cubic Sr2PtZrO6 (space group Fm-3m, No. 225) by DFT (r2SCAN) -> minimum Pt–O interatomic distance 1.99 Å, minimum Zr–O interatomic distance 2.05 Å, minimum Sr–O interatomic distance 2.86 Å
orthorhombic Li8Sm7Ge10 (space group Cmmm, No. 65) by DFT (r2SCAN) -> Ge–Ge nearest-neighbor distance 2.48 Å, minimum Li–Ge interatomic distance 2.55 Å, Li–Li nearest-neighbor distance 2.57 Å, minimum Sm–Ge interatomic distance 3.07 Å, minimum Li–Sm interatomic distance 3.10 Å
VAuGa (space group P21/m) by DFT (r2SCAN) -> minimum Au–Ga interatomic distance 2.63 Å, minimum V–Ga interatomic distance 2.69 Å
FeRuO4 (space group P21/c) by DFT (r2SCAN) -> minimum Ru–O interatomic distance 1.93 Å, minimum Fe–O interatomic distance 1.95 Å
tetragonal Rb4CuZn3F12 (space group I4/mmm, No. 139) by DFT (r2SCAN) -> minimum Cu–F interatomic distance 1.91 Å, minimum Zn–F interatomic distance 2.01 Å, minimum Rb–F interatomic distance 2.90 Å
CaGa2P2 (space group R-3m) by DFT (r2SCAN) -> minimum Ga–P interatomic distance 2.43 Å, minimum Ca–P interatomic distance 2.92 Å
tetragonal Pr4O4(AsO4)Br (space group P42/m, No. 84) by DFT (r2SCAN) -> minimum As–O interatomic distance 1.68 Å, minimum Pr–O interatomic distance 2.33 Å, minimum Pr–Br interatomic distance 3.40 Å
Na2HTeSO5F3 (space group P21/c) by DFT (r2SCAN) -> minimum H–O interatomic distance 0.99 Å, minimum S–O interatomic distance 1.47 Å, minimum Te–O interatomic distance 1.91 Å, minimum Te–F interatomic distance 1.95 Å, minimum Na–O interatomic distance 2.30 Å, minimum Na–F interatomic distance 2.32 Å
monoclinic Tl2FeCl4 (space group P21, No. 4) by r2SCAN+U+rVV10 -> minimum Fe–Cl interatomic distance 2.28 Å, minimum Tl–Cl interatomic distance 3.15 Å
tetragonal FeCu3Al4 (space group P4/mmm, No. 123) by DFT (r2SCAN) -> minimum Fe–Al interatomic distance 2.45 Å, minimum Cu–Al interatomic distance 2.55 Å
monoclinic LiMnInBr4 (space group P21/m, No. 11) by r2SCAN+U+rVV10 -> minimum Mn–Br interatomic distance 2.50 Å, minimum Li–Br interatomic distance 2.52 Å, minimum In–Br interatomic distance 3.25 Å
rhombohedral RbAc2PaS6 (space group R3, No. 146) by r2SCAN+rVV10 -> minimum Pa–S interatomic distance 2.65 Å, minimum Ac–S interatomic distance 2.91 Å, minimum Rb–S interatomic distance 3.16 Å